Within DFT-r2SCAN, CaCuP2O7 [P21/c, #14] (at a temperature of 600 K) is found to have a phonon thermal conductivity (κph) of 1.7 W m⁻¹ K⁻¹, a monoisotopic lattice thermal conductivity of 1.7 W m⁻¹ K⁻¹, a polycrystalline lattice thermal conductivity (100 nm grain size) of 1.6 W m⁻¹ K⁻¹, a phononic thermal diffusivity of 0.55 mm²/s, a volumetric specific heat at constant volume of 3.05 MJ/(m³ K) and a mode-heat-capacity-weighted average anharmonic linewidth as a percentage of frequency of 4.3.

BaPd2S4 [P21/m, #11] (at a temperature of 300 K) was studied in DFT-r2SCAN, where its κph ∥ a equals 2.6 W m⁻¹ K⁻¹, its lattice thermal conductivity along the b axis equals 3.7 W m⁻¹ K⁻¹ and its c-axis lattice thermal conductivity equals 2.2 W m⁻¹ K⁻¹.

Within DFT-r2SCAN, NaDyPd6O8 [Pm-3, #200] (at a temperature of 300 K) is found to have a phonon thermal conductivity (κph) of 12 W m⁻¹ K⁻¹, a monoisotopic lattice thermal conductivity of 12 W m⁻¹ K⁻¹, a polycrystalline lattice thermal conductivity (100 nm grain size) of 6.9 W m⁻¹ K⁻¹, a phononic thermal diffusivity of 4.2 mm²/s, a volumetric specific heat at constant volume of 2.78 MJ/(m³ K) and a mode-heat-capacity-weighted average anharmonic linewidth as a percentage of frequency of 1.4.

BaSbO2Cl [Cmcm, #63] (at a temperature of 600 K) was studied in DFT-r2SCAN, where its phonon thermal conductivity (κph) equals 2.1 W m⁻¹ K⁻¹, its monoisotopic lattice thermal conductivity equals 2.1 W m⁻¹ K⁻¹, its polycrystalline lattice thermal conductivity (100 nm grain size) equals 1.8 W m⁻¹ K⁻¹, its phononic thermal diffusivity equals 1.1 mm²/s, its volumetric specific heat at constant volume equals 1.89 MJ/(m³ K) and its mode-heat-capacity-weighted average anharmonic linewidth as a percentage of frequency equals 5.8.

Zn2P2S6 [C2/m, #12] (at a temperature of 300 K) was studied in r²SCAN+rVV10, where its phonon thermal conductivity (κph) equals 1.5 W m⁻¹ K⁻¹, its monoisotopic lattice thermal conductivity equals 1.5 W m⁻¹ K⁻¹, its polycrystalline lattice thermal conductivity (100 nm grain size) equals 1.1 W m⁻¹ K⁻¹, its phononic thermal diffusivity equals 0.84 mm²/s, its volumetric specific heat at constant volume equals 1.80 MJ/(m³ K) and its mode-heat-capacity-weighted average anharmonic linewidth as a percentage of frequency equals 6.7.

Within r²SCAN+rVV10, Ba2GaSbO [P21/m, #11] (at a temperature of 600 K) is found to have a κph ∥ a of 1.1 W m⁻¹ K⁻¹, a lattice thermal conductivity along the b axis of 1.6 W m⁻¹ K⁻¹ and a c-axis lattice thermal conductivity of 0.96 W m⁻¹ K⁻¹.

Within r²SCAN+rVV10, Ba3Mg2As4 [C2/m, #12] (at a temperature of 600 K) is found to have a κph ∥ a of 0.99 W m⁻¹ K⁻¹, a lattice thermal conductivity along the b axis of 1.5 W m⁻¹ K⁻¹ and a c-axis lattice thermal conductivity of 0.87 W m⁻¹ K⁻¹.

melilite-type Y2Be2GeO7 (at a temperature of 600 K) was studied in DFT-r2SCAN, where its phonon thermal conductivity (κph) equals 2.9 W m⁻¹ K⁻¹, its monoisotopic lattice thermal conductivity equals 2.9 W m⁻¹ K⁻¹, its polycrystalline lattice thermal conductivity (100 nm grain size) equals 2.4 W m⁻¹ K⁻¹, its phononic thermal diffusivity equals 0.86 mm²/s, its volumetric specific heat at constant volume equals 3.38 MJ/(m³ K) and its mode-heat-capacity-weighted average anharmonic linewidth as a percentage of frequency equals 4.5.

Within DFT-r2SCAN, α-KGdW2O8 (at a temperature of 300 K) is found to have a phonon thermal conductivity (κph) of 1.8 W m⁻¹ K⁻¹, a monoisotopic lattice thermal conductivity of 1.8 W m⁻¹ K⁻¹, a polycrystalline lattice thermal conductivity (100 nm grain size) of 1.6 W m⁻¹ K⁻¹, a phononic thermal diffusivity of 0.78 mm²/s, a volumetric specific heat at constant volume of 2.35 MJ/(m³ K) and a mode-heat-capacity-weighted average anharmonic linewidth as a percentage of frequency of 5.6. In the lab, KGdW2O8 (C2/c) shows a thermal conductivity of 3.3 W/(m K) (298 K, undoped).

Sr4Fe4O11 [Cmmm, #65] (at a temperature of 300 K) was studied in r²SCAN+U, where its κph ∥ a equals 3.3 W m⁻¹ K⁻¹, its lattice thermal conductivity along the b axis equals 3.6 W m⁻¹ K⁻¹ and its c-axis lattice thermal conductivity equals 3.6 W m⁻¹ K⁻¹.

CaGeO3 perovskite [Pnma] (at 300 K) was studied in DFT-r2SCAN, where its κph ∥ a equals 8.8 W m⁻¹ K⁻¹, its lattice thermal conductivity along the b axis equals 9.2 W m⁻¹ K⁻¹ and its c-axis lattice thermal conductivity equals 8.4 W m⁻¹ K⁻¹.

CuGaF6 [R-3, #148] (at a temperature of 300 K) was studied in DFT-r2SCAN, where its phonon thermal conductivity (κph) equals 14 W m⁻¹ K⁻¹, its monoisotopic lattice thermal conductivity equals 14 W m⁻¹ K⁻¹, its polycrystalline lattice thermal conductivity (100 nm grain size) equals 9.2 W m⁻¹ K⁻¹, its phononic thermal diffusivity equals 4.6 mm²/s, its volumetric specific heat at constant volume equals 3.03 MJ/(m³ K) and its mode-heat-capacity-weighted average anharmonic linewidth as a percentage of frequency equals 1.7.

Na3Li3In2F12 [Ia-3d, #230] (at a temperature of 300 K) was studied in DFT-r2SCAN, where its phonon thermal conductivity (κph) equals 1.3 W m⁻¹ K⁻¹, its monoisotopic lattice thermal conductivity equals 1.3 W m⁻¹ K⁻¹, its polycrystalline lattice thermal conductivity (100 nm grain size) equals 1.2 W m⁻¹ K⁻¹, its phononic thermal diffusivity equals 0.45 mm²/s, its volumetric specific heat at constant volume equals 2.80 MJ/(m³ K) and its mode-heat-capacity-weighted average anharmonic linewidth as a percentage of frequency equals 7.5.

BaErAgSe3 [Cmcm, #63] (at a temperature of 300 K) was studied in r²SCAN+rVV10, where its phonon thermal conductivity (κph) equals 1.7 W m⁻¹ K⁻¹, its monoisotopic lattice thermal conductivity equals 1.8 W m⁻¹ K⁻¹, its polycrystalline lattice thermal conductivity (100 nm grain size) equals 1.3 W m⁻¹ K⁻¹, its phononic thermal diffusivity equals 1.1 mm²/s, its volumetric specific heat at constant volume equals 1.53 MJ/(m³ K) and its mode-heat-capacity-weighted average anharmonic linewidth as a percentage of frequency equals 2.2.

CsAuS3 [C2/c, #15] (at a temperature of 300 K) was studied in r²SCAN+rVV10, where its κph ∥ a equals 1.3 W m⁻¹ K⁻¹, its lattice thermal conductivity along the b axis equals 0.43 W m⁻¹ K⁻¹ and its c-axis lattice thermal conductivity equals 0.90 W m⁻¹ K⁻¹.

Within DFT-r2SCAN, BiGaO3 [Pmc21] (at 300 K) is found to have a phonon thermal conductivity (κph) of 2.9 W m⁻¹ K⁻¹, a monoisotopic lattice thermal conductivity of 2.9 W m⁻¹ K⁻¹, a polycrystalline lattice thermal conductivity (100 nm grain size) of 2.2 W m⁻¹ K⁻¹, a phononic thermal diffusivity of 1.1 mm²/s, a volumetric specific heat at constant volume of 2.58 MJ/(m³ K) and a mode-heat-capacity-weighted average anharmonic linewidth as a percentage of frequency of 6.1.